We ran r²SCAN+rVV10 shifted to the HSE06 gap on Er1 Rb3 Sm2 Te6 [C2/m] and found that its refractive index at 589 nm normal to the ab plane is 2.58, its b-axis refractive index at 589 nm is 2.87 and its refractive index along the a axis at 589 nm is 2.88.
When In1 Ir1 Se3 [C2/m] is calculated with r²SCAN+rVV10 shifted to the HSE06 gap, the RI at 589 nm (18° from the c axis) is 2.96, the refractive index at 589 nm for light polarized at 39° to a is 4.15 and the b-axis refractive index at 589 nm is 4.64.